Calculated properties

PBEsol gives Mg4 S1 Se3 (space group Pm, monoclinic) a conventional cell volume of 201.5 Å³, a number of formula units Z of 1 and a volume per atom of 25.18 Å³.
SevenNet-0 (machine-learned potential) gives C6 Ta2 Ti1 V3 (space group P4mm, tetragonal) a conventional cell volume (Z = 1) of 120.2 Å³ and a volume per atom of 10.02 Å³.
BEEF-vdW gives titanite (CaTiSiO5) (space group C2/c, monoclinic) a conventional cell volume (Z = 4) of 380.8 Å³.
r2SCAN gives Ag9 Cu1 (space group C2/m, monoclinic) a conventional cell volume (20 atoms) of 335.3 Å³ and a volume per atom of 16.77 Å³.
r2SCAN predicts that La3V2N6 (space group I4/mmm) has a conventional cell volume (Z = 2) of 304.3 Å³ and a volume per atom of 13.83 Å³.
r²SCANh predicts that Ag32 Ir1 N15 O16 S8 (space group P1, triclinic) has a conventional cell volume of 1102 Å³, a number of formula units Z of 1 and a volume per atom of 15.31 Å³.
r2SCAN predicts that Hf2 O7 Y2 (space group C2/m, monoclinic) has a conventional cell volume (22 atoms) of 355.6 Å³ and a volume per atom of 16.16 Å³.
HSEsol predicts that In1 Sc2 Te1 (space group R-3m, rhombohedral) has a conventional cell volume (hexagonal axes, Z = 3) of 291.0 Å³.
MACE-MPA-0 (machine-learned potential) gives Co2 Cu1 Fe8 Ni1 Pd4 (space group I4/mmm, tetragonal) a conventional cell volume of 410.4 Å³ and a number of formula units Z of 2.
r2SCAN predicts that Hf1 Sc2 Si1 (space group P4_2/n, tetragonal) has a conventional cell volume (32 atoms) of 665.6 Å³ and a volume per atom of 20.80 Å³.
r²SCAN+U+rVV10 predicts that CaCo2O4 (space group I41/a) has a conventional cell volume (28 atoms) of 305.5 Å³.
PET-OMAD-S (machine-learned potential) gives Al1 Bi2 Ga1 (space group P-4m2, tetragonal) a conventional cell volume of 127.6 Å³ and a number of formula units Z of 1.